Calculated properties

Compound & Symmetry & Theory & Remark & Electrical conductivity per relaxation time σ/τ of the undoped material at 600 K [×10¹⁸ per Ω m s] & Electrical conductivity per relaxation time σ/τ of the undoped material at 900 K [×10¹⁸ per Ω m s] \\
\hline
Ag2In2SiSe6 & Cc & r²SCAN with spin–orbit coupling & The undoped crystal's own electrons and holes change the coefficient by 10 μV/K or more up to 10¹⁸ per cm³ at 900 K, and the second set's often at heavier doping and lower temperature too. Those values hang on the gap, and on giving electrons and holes the same relaxation time. r2SCAN usually makes a gap too narrow. HSE06 gives these bands a gap of 1.41 eV & 0.00086 & 0.029 \\